Calculated properties

Compound & Space group & Case & Functional & Remark & Result \\
\hline
CoRh2 & P42/mnm & - & DFT-r2SCAN & - & largest atomic magnetic moment 2.22 μB; magnetization 1.18 T; spin polarization ratio at the Fermi energy (absolute value) 45 %; energetic preference for ferromagnetism over the lowest-lying alternative ordering 168 meV per magnetic atom \\
GaSb3SnZn & Imm2 & hole carriers & r²SCAN+SOC & The undoped crystal's own electrons and holes change the coefficient by 10 μV/K or more up to 10¹⁹ per cm³ at 300 K, up to 10²⁰ at 600 K and up to 10²⁰ at 900 K, and the second set's often at heavier doping and lower temperature too. Those values, of which some even have their sign reversed, hang on the gap, and on giving electrons and holes the same relaxation time. r2SCAN can close a real gap & Seebeck coefficient S at T = 900 K and doping concentration 1e+18 cm⁻³ -94 μV/K; Seebeck coefficient S at T = 900 K and doping concentration 1e+19 cm⁻³ -71 μV/K; Seebeck coefficient S at T = 900 K and doping concentration 1e+20 cm⁻³ 104 μV/K \\
Au3CdSc4 & R-3m & under 3 GPa pressure & DFT-r2SCAN & - & lattice parameter a 4.780 Å; unit cell dimension c 23.51 Å; density 9.460 g/cm^3; mean nearest-neighbor separation 2.864 Å; average distance from the Cd site to its 14 nearest neighbors 3.106 Å \\
PF3 & Cmc21 & - & DFT-HSE06 & - & calculated E_gap 6.89 eV \\
NbSiZr & I4/mmm & - & DFT-PBEsol & - & volume 17.7 Å^3/atom \\
TlNpVO6 & C2 & - & DFT-r2SCAN & - & first-neighbor distance r(V–O) 1.70 Å; first-neighbor distance r(Np–O) 1.78 Å; first-neighbor distance r(Tl–O) 2.84 Å \\
Cu4Zn4Zr & I4/mmm & - & DFT-r2SCAN & - & unscreened Drude plasma energy 5.51 eV; lowest of the three principal unscreened plasma energies 4.27 eV; lowest-energy plasmon 13.84 eV; Q_LSP (−ε′/ε″) at 633 nm 0.18; percentage of solar radiation absorbed by an opaque slab 35 %; visible light transmission (VLT) through a 10 nm film 20 % \\
EuAlTeO6 & P312 & - & DFT-r2SCAN & - & total magnetic moment per atom 0.67 Bohr magnetons per atom \\
Mg2HfPd3 & Cmmm & - & DFT-r2SCAN & - & Hf-site Vzz 2.75 ×10²¹ V/m²; Hf-site field-gradient asymmetry parameter 0.46; abs(CQ) for Hf 224 MHz; max. NQR freq. (Hf) 47.0 MHz \\
CuO2Rb3 & P21/c & conduction-band electrons & HSE06+SOC & - & Seebeck coefficient S at T = 900 K and doping concentration 1e+18 cm⁻³ -593 μV/K; Seebeck coefficient S at T = 900 K and doping concentration 1e+19 cm⁻³ -396 μV/K; Seebeck coefficient S at T = 900 K and doping concentration 1e+20 cm⁻³ -206 μV/K; Seebeck coefficient S at T = 900 K and doping concentration 1e+21 cm⁻³ -49 μV/K \\
Bi2CaO9Ta2 & Cmc21 & Pb_Bi center & DFT-HSE06 & - & transition level ε(+1/-1) measured from the VBM 1.25 eV; transition level ε(+1/-1) measured down from the CBM 3.00 eV \\
As4Ga4SZn & R3m & - & r²SCAN+SOC & The undoped crystal's own electrons and holes change the coefficient by 10 μV/K or more up to 10¹⁸ per cm³ at 900 K, and the second set's often at heavier doping and lower temperature too. Those values hang on the gap, and on giving electrons and holes the same relaxation time. r2SCAN usually makes a gap too narrow. HSE06 gives these bands a gap of 1.32 eV & intrinsic σ/τ at 600 K 0.00027 ×10¹⁸ per Ω m s; intrinsic σ/τ at 900 K 0.010 ×10¹⁸ per Ω m s \\
O6PbSrTi2 & P4/mmm & under 4 GPa pressure & DFT-PBEsol & doubtful & average electron effective mass 0.60 m_0 \\
Ta6W & C2/m & - & DFT-r2SCAN & - & lattice parameter a 10.42 Å; b-axis lattice constant 3.267 Å; unit cell dimension c 7.382 Å; density 16.95 g/cm^3; mean nearest-neighbor separation 2.801 Å; interaxial angle β in the conventional cell 98.20 ° \\
La3FeAlS7 & P63 & - & DFT-r2SCAN & - & Al-site Vzz -0.40 ×10²¹ V/m²; Al-site field-gradient asymmetry parameter 0.20; abs(CQ) for Al 1.43 MHz; max. NQR freq. (Al) 0.425 MHz \\
Al3Be2Li3S10Zn2 & P21 & - & G0W0 from r²SCAN (with r²SCAN's spin-orbit coupling added) & - & calculated min. direct gap (G0W0, incl. SOC) 5.38 eV; lowest direct bandgap relative to the fundamental bandgap (one-shot GW with spin-orbit interaction) 0.00 eV \\
trigonal La2O3(0001) with a cubic PbSe(111) overlayer & - & - & r²SCAN+rVV10 & - & work per unit area to separate the interface into two free surfaces 0.30 J m-2; shortest film–substrate distance 2.46 Å; interface dipole potential step ΔV 0.40 eV \\
S4Sn3Sr & Pm & - & r²SCAN+rVV10 & - & K/G 1.68; vl 3.95 km s⁻¹; shear-wave speed cs 2.28 km s⁻¹; Debye-averaged speed of sound 2.53 km s⁻¹; Debye temperature TD 258 K; amorphous limit of the lattice thermal conductivity 0.56 W/(m·K) \\
Fe2Ir4Y3 & P-1 & - & DFT-r2SCAN & - & total magnetic moment per atom 0.02 Bohr magnetons per atom \\
Rb2CuCl3 & Pnma & - & r²SCAN+rVV10 and r²SCAN & - & electron polaron coupling constant α 2.66; polaron binding energy E_pol (electron) 61 meV; polaron effective mass m*p (electron) 0.72 m_0; Fröhlich α (holes) 14.5; mean longitudinal optical phonon energy 22 meV \\
CaF6Ge & Fm-3m & - & DFT-HSE06 & - & calculated direct band gap 8.82 eV; calculated band gap including spin-orbit coupling 8.81 eV \\
B3Ba5CNO9 & C2221 & - & DFT-r2SCAN & - & ν of the strongest IR band 1186 cm^-1; intensity of the strongest infrared line 3085 km/mol; total intensity of the IR-active modes 12125 km/mol; maximum polar-mode LO frequency ωLO 2120 cm^-1 \\
BaErLiS3 & Cmcm & - & DFT-r2SCAN & - & first-neighbor distance r(Li–S) 2.37 Å; first-neighbor distance r(Er–S) 2.70 Å; first-neighbor distance r(Ba–S) 3.16 Å \\
BiCl6HgTl & P-31c & - & r²SCAN+rVV10 & - & formation energy from the elements -1.08 eV per atom \\